Simulation summary

When Li4Ba (space group P63/mmc) is calculated with DFT (r2SCAN), the highest phonon energy is 44 meV. We ran PBEsol with spin–orbit coupling on ScSn2YZn2 (space group P63/mmc, #194) and found that its highest phonon energy is 29 meV. We ran DFT (r2SCAN) on ScGe2 (space group I41/amd) and found that its highest phonon energy is 34 meV. We ran PBEsol on HSE06 bands on electrons in chalcopyrite CdSiAs2 (space group I-42d) and found that its highest phonon energy is 50 meV. When Cu8Rh (space group I4/mmm, #139) is calculated with DFT (r2SCAN), the highest phonon energy is 33 meV. We ran DFT (r2SCAN) on zirconium silicon selenide (ZrSiSe) (space group P4/nmm, #129) and found that its highest phonon energy is 45 meV. We ran DFT (r2SCAN) on RhScSi2 (space group Pnma, #62) and found that its highest phonon energy is 54 meV. When C3HfZr2 (space group P-3m1, #164) is calculated with PBEsol with spin–orbit coupling, the highest phonon energy is 84 meV. We ran DFT (r2SCAN) on Ge2LaMgPd (space group I-4m2, #119) and found that its highest phonon energy is 37 meV. We ran PBEsol on HSE06 bands on electrons in wurtzite ZnO (space group P63mc) and found that its highest phonon energy is 71 meV. We ran DFT (r2SCAN) on B2Ta3 (space group P4/mbm, #127) and found that its highest phonon energy is 76 meV. We ran DFT (r2SCAN) on AuGa2LaPt (space group P4/nmm, #129) and found that its highest phonon energy is 27 meV. We ran DFT (r2SCAN) on Al2C2TaTi3 (space group P3m1, #156) and found that its highest phonon energy is 87 meV. When GaHfPd (space group P-62c, #190) is calculated with DFT (r2SCAN), the highest phonon energy is 29 meV. When Pt5ZnP (space group P4/mmm) is calculated with DFT (r2SCAN), the highest phonon energy is 42 meV. When Al2Ca3Ge2 (space group Immm, #71) is calculated with DFT (r2SCAN), the highest phonon energy is 52 meV. We ran PBEsol with spin–orbit coupling on Sb3SiZr5 (space group P63/mcm, #193) and found that its highest phonon energy is 47 meV. When DyZn12 (space group I4/mmm, #139) is calculated with DFT (r2SCAN), the highest phonon energy is 35 meV. When Ni2ZrSb (space group P63/mmc) is calculated with DFT (r2SCAN), the highest phonon energy is 30 meV. We ran DFT (r2SCAN) on BaPdSi (space group P213, #198) and found that its highest phonon energy is 40 meV.